Calculated properties

| formula | space group | case | method | remark | result |
|---|---|---|---|---|---|
| RbNaNb2Se4 | No. 160 | - | r²SCAN+rVV10 | - | incompressibility 68 GPa |
| Ti6IrZn | No. 200 | - | r2SCAN | - | site-projected magnetic moment of Ti 0.45 μ_B; site-projected magnetic moment of Ir -0.07 μ_B |
| CrFe | No. 129 | - | r2SCAN | - | reflectance (λ = 450 nm) 57 %; reflectance (λ = 550 nm) 56 %; reflectance (λ = 633 nm) 58 %; reflectance (λ = 650 nm) 57 % |
| CaCu2GeS4 | I-42m | - | SG4 | - | orientationally averaged effective hole mass (harmonic average) 0.852 m₀ |
| cesium nickel ferrocyanide | No. 225 | at 300 K | r2SCAN | - | ρc_v 1.78 MJ/(m³ K) |
| glassy zirconium bismuth niobium oxide (Bi/(Zr+Bi+Nb) = 0.4, Nb/(Zr+Bi+Nb) = 0.1) | - | - | r²SCAN+rVV10 | a learned potential made the glass | ε∞ 5.02; ε(0) 26.8 |
| (110) Bi2TiO5 surface | No. 36 | outermost layer Bi, subsurface O | r2SCAN | - | E_surf 0.68 J m⁻² |
| CuHgMnSnSe4 | No. 82 | - | r²SCAN+rVV10 shifted to the HSE06 gap | - | calculated energy difference ΔE (absorption onset minus band gap) 0.07 eV; direct optical absorption onset E_onset at 10 μm⁻¹ 0.53 eV; α_direct at λ = 589 nm 21 per μm; ideal solar cell efficiency for a 0.5 μm thick absorber with direct absorption only 11.7 % |
| MgZrAuIn | No. 47 | - | r2SCAN | - | N_4d(EF) of Zr in states/(eV·Zr atom) 1.37; N_5d(EF) of Au in states/(eV·Au atom) 0.14; N_5s(EF) of In in states/(eV·In atom) 0.015; N_5p(EF) of In in states/(eV·In atom) 0.24 |
| Ba3S4I2 | C2/c | - | r²SCAN+rVV10 | - | calculated direct band gap with SOC 2.52 eV |
| Ba8V7O22 | No. 12 | - | r²SCAN+U shifted to the HSE06 gap | - | calculated energy difference ΔE (absorption onset minus band gap) 0.50 eV; direct optical absorption onset E_onset at 10 μm⁻¹ 2.18 eV; α_direct at λ = 589 nm 0.00 per μm; ideal solar cell efficiency for a 0.5 μm thick absorber with direct absorption only 13.8 % |
| Rh2Ge3 | C2/m | - | r2SCAN | - | average net Bader charge per Rh atom -0.51 e; average net Bader charge per Ge atom 0.34 e |